Computed values

fcc Au(111) on top of rhombohedral Ba$_{3}$Nb$_{2}$O$_{8}$(0001)
functional: r²SCAN+rVV10
shortest interatomic distance across the interface: 3.16 Å
interface dipole barrier: 1.71 eV

La$_{2}$CuFeO$_{6}$ [R-3]
functional: r²SCAN+U and HSE06
ion-clamped dielectric constant: 8.19
lattice contribution to the permittivity ε$_{latt}$: 24.1
refr. index: 2.86
birefringence Δn: 0.079
sub-bandgap reflectance: 0.232
electronic contribution to the polarizability: 19.9 Å³ per formula unit

ScPd$_{6}$Cu$_{5}$ [Cmmm]
functional: r2SCAN
cell volume per atom: 13.8 Å³/atom

EuI$_{2}$·2H$_{2}$O [C2/c]
functional: r2SCAN
electron effective mass along the b axis: 0.30 m_0
electron effective mass along a direction 22° from [001]: 0.31 m_0
electron m* at 13° relative to [101]: 0.34 m_0

CsRuAgH$_{6}$ [Cm]
functional: r²SCAN + SOC
spin splitting of the valence band: 4 meV
energy separation of the spin-split conduction bands: 8 meV

Mg$_{2}$AuGa$_{2}$ [C2/m], point defect Al$_{\mathrm{Mg}}$ (9-fold site), 1 of 12 replaced
functional: r²SCAN+SOC
remark: doubtful: it includes the strain energy of another functional's geometry
ΔE$_{sub}$: 0.63 eV

interface between Sb(0001) and ζ-Fe2N-type W$_{2}$C(111)
functional: r²SCAN+rVV10
interfacial work of separation: 1.88 J/m2
angle of contact: 0 degrees
separation between the metal and substrate slabs: 1.54 Å

TiW$_{7}$ [P4/mmm]
functional: r2SCAN
E$_{form}$: -0.07 eV atom⁻¹

Ba$_{2}$ZnScSe$_{5}$ [Cmc2$_{1}$]
functional: r²SCAN+rVV10
Bader volume averaged over Ba sites: 26.2 Å3
Bader volume averaged over Zn sites: 14.4 Å3
Bader volume averaged over Sc sites: 11.1 Å3
Bader volume averaged over Se sites: 33.9 Å3

K$_{2}$ZnCl$_{4}$ [Pnma]
functional: r²SCAN+rVV10
calculated band gap E$_{g}$: 5.13 eV

hexagonal Y$_{2}$O$_{2}$S [P-3m1], point defect Va$_{\mathrm{S}}$
functional: r²SCAN with HSE06 band edges
remark: further charges may be stable
zero-phonon line (ZPL) for hole capture at q = +1: 2.08 eV
reorganisation energy λ for hole capture by a centre of charge +1: 0.81 eV
mean phonon energy ħω for hole capture at q = +1: 38 meV
lower limit on the Huang–Rhys factor for hole capture by a center of charge +1: 21.6
classical barrier height E$_{b}$ for nonradiative h⁺ capture at q = +1: 0.50 eV
PL peak position for radiative hole capture by the +1 charge state: 1.27 eV

Y$_{6}$Mg$_{5}$Ag [Cmmm]
functional: r2SCAN
Bader volume averaged over Y sites: 22.5 Å3
Bader volume averaged over Mg sites: 30.1 Å3
Bader volume averaged over Ag sites: 38.7 Å3

Cs$_{2}$SeCl$_{6}$ (110) [Fm-3m], film thickness 3.6 Å
functional: HSE12s
calculated E$_{g}$^dir: 3.977 eV

PbV$_{2}$O$_{6}$ [C2/m]
functional: r²SCAN+rVV10
E$_{exf}$ per unit area: 49.2 meV/Å^2
exfoliation energy: 77 meV/atom
E$_{exf}$ (unrelaxed layer): 67.9 meV/Å^2

NaLiCdTe$_{2}$ [P3m1]
functional: HSE06
calculated smallest direct gap: 1.86 eV
calculated electronic band gap E$_{g}$ with SOC included: 1.57 eV
calculated lowest direct energy gap with spin–orbit effects: 1.57 eV

GaAl2NP2 [P3m1], +1% biaxial strain in the (0001) plane
functional: PBEsol
cell volume per atom: 17.1 Å³/atom